1. Na$_{3}$Tl$_{2}$InI$_{6}$ (C2/m): r²SCAN+rVV10 number of 5p electrons per iodine atom in filled states 5.5, band center ε_5p − E$_{VBM}$ of occupied I states -2.07 eV
2. Hf4Fe7Si6 (Im-3m): DFT (r2SCAN) electronic density of states N(E$_{F}$) with SO coupling 0.56 per eV per atom, atomization energy per atom with SOC 5.45 eV per atom
3. Rh$_{2}$BiSb (P2$_{1}$/c): DFT (r2SCAN) average net Bader charge per Rh atom -0.48 e, average net Bader charge per Bi atom 0.46 e, average net Bader charge per Sb atom 0.50 e
4. CoCu (P3m1): hybrid DFT (HSE06) calculated E$_{g}$ 0.0 eV
5. Co3PdAs2 (P4mm): DFT (r2SCAN) net magnetic moment μ 0.0 μB/atom
6. Na$_{2}$MnNpTe$_{4}$ (P2/m): r²SCAN+rVV10 Fermi-level density of states 0.35 per eV per atom
7. SbO$_{2}$F (Cc), at 600 kelvin: DFT (r2SCAN) median mean free path (MFP) of heat-conducting phonons 17 nm, median phonon group velocity (heat-carrying modes) 3.9 km s⁻¹, median lifetime of heat-carrying phonons 4.0 ps
8. Ca$_{6}$In$_{2}$O (Fm$\bar{3}$m): DFT (r2SCAN) cell parameter a 9.955 Å, D$_{calc}$ 3.273 g/cc, mean NN distance 2.657 Å, minimum first-shell distance around Ca 2.410 Å, longest Ca bond length in the first coordination shell 2.410 Å
9. stage-1 LiC$_{6}$: DFT (r2SCAN) bulk modulus 161 GPa
10. ZrTiMoPd (F$\bar{4}$3m): EAM (force field) frequency of the lowest Γ-point optical mode (negative values denote imaginary frequencies) 157.5 cm^-1
11. ZrPtSi2 (Cmcm): DFT (r2SCAN) intraband plasma frequency 3.30 eV, √⟨v_F²⟩ 6.43 ×10⁵ m/s, resistivity–mean free path product (ρλ) 30.7 ×10⁻¹⁶ Ω m², lowest plasma frequency ω$_{p}$ 2.82 eV, ω$_{p}$,max 3.70 eV, resistivity scaling figure of merit ρλ for the best axis 24.8 ×10⁻¹⁶ Ω m²
12. glassy Zn$_{17.2}$Sn$_{8.6}$Ge$_{6.3}$W$_{5.2}$O$_{62.7}$: r²SCAN+rVV10 (remark: a learned potential made the glass) material density 5.89 g/cc
13. AlInN$_{2}$(100) [wurtzite (11-20)] with a Bi(0001) overlayer: r²SCAN+rVV10 (remark: this method failed a lab check: work of separation) W$_{sep}$ 0.80 J m-2
14. HfVI$_{6}$ (P$\bar{3}$1m): hybrid DFT (HSE06) calculated E$_{g}$ 2.5 eV
15. Hg$_{3}$AsSe$_{4}$Br (P6$_{3}$mc): r²SCAN and r²SCAN+rVV10 static dielectric constant κ 17
16. Mg$_{2}$N (R$\bar{3}$m): DFT (r2SCAN) ΔH$_{f}$ -0.6 eV per atom